formula; space group; method; percent change of axes for 1 percent of volume (a); percent change of axes for 1 percent of volume (b); percent change of axes for 1 percent of volume (c)
SrIrO₄; C2/c; r2SCAN meta-GGA; 0.46; 0.03; 0.49